Calculated properties

When ordered Ba₀.₅Ca₀.₅AuSb (P3̄m1) is calculated with DFT-PBEsol, the compression modulus is 55 GPa.